Simulation summary

With DFT (r2SCAN), we obtain for Sr2Mn2NiAs2O2 in I4/mmm a unit cell volume of 310.3 Å³ and a number of formula units Z of 2. With hybrid DFT (HSE06), we obtain for B₂O₃ in Cm, No. 8 a volume of the unit cell of 457.5 Å³ and a number of formula units Z of 6. Calculations on CdSn2F6 in P-1 with r2SCAN+rVV10 yield a unit cell volume (Z = 2) of 283.0 Å³. Calculations on CuIn₃P₂Te₂ in P-4m2, No. 115 with MS2 yield a unit cell volume (Z = 1) of 220.2 Å³. Calculations on NiPdCl₆ in P-31c, No. 163 with r2SCAN+U+rVV10 yield a volume of the conventional unit cell of 349.8 Å³ and a number of atoms in the cell of 16. Calculations on In3GaP4 in P-43m with DFT-PBEsol yield a conventional cell volume (8 atoms) of 191.8 Å³ and a volume per atom of 23.98 Å³. With DFT (r2SCAN), we obtain for HfNb₄Cu₂ in I4mm, No. 107 a conventional cell volume of 235.5 Å³ and a number of atoms in the cell of 14. With MACE-MPA-0 (machine-learned potential), we obtain for SiGe in Imm2, No. 44 a cell volume of 435.0 Å³ and a number of formula units Z of 10. Calculations on Ti₃Re₂O₁₀ in P4₂/mnm, No. 136 with r2SCAN+U yield a cell volume V of 321.9 Å³ and a number of atoms in the cell of 30. With GFN1-xTB (tight binding), we obtain for In₄AlP₅ in R3m, No. 160 a conventional cell volume (hexagonal axes) of 762.7 Å³ and a number of formula units Z of 3. Calculations on Zr3Te4 in R-3m with rev-vdW-DF2 yield a cell volume V (hexagonal axes) of 570.2 Å³, a number of atoms in the cell of 21 and a volume per atom of 27.15 Å³. With DFT-PBE, we obtain for Pd₂Al in Pnma, No. 62 a unit cell volume (Z = 4) of 177.0 Å³ and a volume per atom of 14.75 Å³. Calculations on Au₂AgCu₂Sn in P-4m2, No. 115 with BEEF-vdW yield a unit-cell volume of 123.4 Å³ and a number of formula units Z of 1. With DFT (r2SCAN), we obtain for Tl₂GeCl₅Br in I4mm, No. 107 a cell volume of 488.7 Å³ and a number of atoms in the cell of 18. With hybrid DFT (HSE06), we obtain for Ti₄Ga₃ in Cmmm, No. 65 a unit-cell volume of 217.9 Å³ and a number of formula units Z of 2. Calculations on CsCl-type MgRh in Pm-3m with SCAN yield a unit cell volume (2 atoms) of 29.27 Å³ and a volume per atom of 14.64 Å³.